Ca$_{4}$Nb$_{2}$O$_{9}$ (P6$_{3}$/m) / DFT (PBEsol) / hole effective mass m$_{h}$* harmonically averaged over directions 2.326 m₀
C$_{8}$H$_{10}$P$_{2}$ (P2$_{1}$/c), under 1 GPa / HSE06+D3(BJ) (remark: doubtful) / hole effective mass m$_{h}$* harmonically averaged over directions 2.768 m₀
hexagonal CdTe, [11$\bar{2}$0]–[1$\bar{1}$00] shear strain: +1.2% / rSCAN / hole effective mass m$_{h}$* harmonically averaged over directions 0.251 m₀ / strain energy per atom 0.196 meV/atom / tangential stress 0.159 GPa; vs experiment: unstrained CdTe (F-43m): hole mass = 0.72 m_e
AgCdCsSe$_{2}$ (I$\bar{4}$m2) / mBJ / hole effective mass m$_{h}$* harmonically averaged over directions 0.842 m₀ / median of the optical transition energies 6.070 eV
ScSb2O4Cl (P4/mmm) / MGGAC / hole effective mass m$_{h}$* harmonically averaged over directions 0.746 m₀
Ba3SiSe4O (R3m) / DFT (PBEsol) (remark: doubtful: two programs disagree under PBEsol) / hole effective mass m$_{h}$* harmonically averaged over directions 1.367 m₀
O$_{5}$Sb$_{2}$Sr$_{2}$ (C2/m) / N12 (remark: doubtful) / hole effective mass m$_{h}$* harmonically averaged over directions 1.108 m₀
C$_{3}$H$_{3}$BrN$_{2}$O$_{3}$ (P2$_{1}$/m) / r2SCAN+D4 / hole effective mass m$_{h}$* harmonically averaged over directions 2.805 m₀
P$_{5}$SbSr$_{6}$ (P31m), cell parameters taken from Ca$_{6}$SbP$_{5}$ / GAM / hole effective mass m$_{h}$* harmonically averaged over directions 0.527 m₀
Cl$_{6}$CuInLaTl (R3) / WC / hole effective mass m$_{h}$* harmonically averaged over directions 1.771 m₀
Ca$_{3}$O$_{12}$SrTi$_{4}$ (Amm2) / r2SCAN meta-GGA / hole effective mass m$_{h}$* harmonically averaged over directions 1.590 m₀
CaF$_{10}$HgIn$_{2}$ (P$\bar{1}$) / DFT-LDA (remark: doubtful) / hole effective mass m$_{h}$* harmonically averaged over directions 4.526 m₀
As$_{7}$Ga$_{6}$In (R3) / DFT (PBEsol) (remark: doubtful: the gap is so narrow that the bands may be inverted) / hole effective mass m$_{h}$* harmonically averaged over directions 0.047 m₀
BiCs$_{2}$I$_{6}$In (R$\bar{3}$) / r2SCAN meta-GGA / hole effective mass m$_{h}$* harmonically averaged over directions 0.102 m₀
fluorite-type F$_{2}$Mg / rSCAN / hole effective mass m$_{h}$* harmonically averaged over directions 1.963 m₀
AuCs$_{2}$I (R3m) / SCAN+rVV10 / hole effective mass m$_{h}$* harmonically averaged over directions 0.882 m₀